First-principles data

PBE+D3 gives InGa7Se4S4 (space group Cm) a unit cell volume (32 atoms) of 782.7 Å³.
r²SCAN+rVV10 gives CdGe2O5 (space group No. 2) a cell volume (Z = 2) of 177.4 Å³.
r²SCAN predicts that BaLaNiRuO6 (space group I-4) has a volume of the unit cell of 249.9 Å³ and a number of formula units Z of 2.
r²SCAN+rVV10 gives AgNi (space group Pm-3m) a cell volume (Z = 1) of 27.09 Å³ and a volume per atom of 13.55 Å³.
r²SCAN+rVV10 predicts that 1T-iridium ditelluride has a cell volume V (Z = 1) of 73.05 Å³.
r²SCAN+rVV10 gives Al3In2NAs4 (space group Imm2) a unit-cell volume of 433.5 Å³ and a number of atoms in the cell of 20.
GGA-PBEsol gives 4H-copper a volume of the unit cell of 45.84 Å³ and a number of atoms in the cell of 4.
r²SCAN predicts that Sr2Ir5B4 (space group No. 69) has a cell volume V of 634.9 Å³, a number of formula units Z of 4 and a volume per atom of 14.43 Å³.
PET-OMAD-S (machine-learned potential) predicts that In4AlAsSb4 (space group No. 160) has a unit cell volume (hexagonal axes) of 963.5 Å³ and a number of formula units Z of 3.
r²SCAN predicts that Mg3InN3 (space group No. 162) has a volume of the conventional unit cell of 178.1 Å³ and a number of atoms in the cell of 14.
r²SCAN+rVV10 predicts that ScTaCo2Bi2 (space group No. 31) has a cell volume V (Z = 2) of 224.7 Å³.
PET-OMat-S (machine-learned potential) predicts that KNdTe2 (space group No. 166) has a volume of the conventional unit cell (hexagonal axes) of 459.2 Å³, a number of atoms in the cell of 12 and a volume per atom of 38.27 Å³.
MACE-MPA-0 (machine-learned potential) predicts that ZnCuMo2O8 (space group No. 2) has a volume of the unit cell (12 atoms) of 149.1 Å³.
r²SCAN gives Sr2IrGaO6 (space group No. 12) a volume of the conventional unit cell of 240.9 Å³ and a number of atoms in the cell of 20.
r²SCANh predicts that chalcopyrite CuBSe2 has a unit cell volume (Z = 4) of 269.6 Å³ and a volume per atom of 16.85 Å³.
r²SCAN gives ZrNi4C2 (space group No. 136) a unit-cell volume of 139.0 Å³ and a number of atoms in the cell of 14.
GGA-PBEsol gives Co4Ru2NiPdCu6 (space group No. 38) a unit cell volume of 323.9 Å³, a number of formula units Z of 2 and a volume per atom of 11.57 Å³.
WC gives ordered In0.5Ga0.5Sb (space group No. 216) a volume of the conventional unit cell of 2059 Å³ and a number of atoms in the cell of 64.
rVV10 gives BaBi2O4 (space group No. 166) a unit cell volume (hexagonal axes, 21 atoms) of 386.3 Å³ and a volume per atom of 18.40 Å³.
r²SCAN gives Li8OsO6 (space group No. 2) a volume of the conventional unit cell of 125.7 Å³, a number of atoms in the cell of 15 and a volume per atom of 8.380 Å³.
r²SCAN predicts that BaMgF4 (barium magnesium fluoride) (space group No. 36) has a volume of the conventional unit cell of 347.5 Å³ and a number of atoms in the cell of 24.
r²SCAN gives Hf5TiN5 (space group No. 12) a conventional cell volume of 269.6 Å³ and a number of formula units Z of 2.
SOGGA gives HfNbC (space group No. 160) a conventional cell volume (hexagonal axes, Z = 3) of 132.4 Å³.
HSE predicts that Mg2CdZn3Se6 (space group P3m1) has a volume of the conventional unit cell of 241.4 Å³ and a number of atoms in the cell of 12.
r²SCAN gives Ca2Ni3O8 (space group No. 12) a unit cell volume (Z = 2) of 289.3 Å³.
HSE predicts that HgScO2 (space group No. 12) has a unit cell volume (16 atoms) of 260.5 Å³.
DFT-LDA predicts that graphite (carbon) (space group No. 194) (remark: doubtful: the pseudopotential, basis or grid may have caused an error) has a unit-cell volume (4 atoms) of 34.09 Å³.
r²SCAN predicts that Li3PS4 (lithium thiophosphate) (space group No. 217) has a unit cell volume (Z = 2) of 285.8 Å³ and a volume per atom of 17.86 Å³.
GFN1-xTB (tight binding) gives Pb6ZnSTe6 (space group No. 160) a cell volume V (hexagonal axes, Z = 3) of 1185 Å³ and a volume per atom of 28.21 Å³.
GGA-PBEsol gives Sn2Ge4Si3C3 (space group No. 1) (remark: doubtful: it relaxed to a cell whose proportions differ from the given one's by over 8%) a cell volume (12 atoms) of 214.7 Å³.
r²SCAN predicts that Zr5AgGe3 (space group P63/mcm) has a conventional cell volume (18 atoms) of 346.5 Å³ and a volume per atom of 19.25 Å³.
r²SCAN predicts that SrZnGeS4 (space group No. 82) has a unit cell volume (Z = 2) of 335.1 Å³.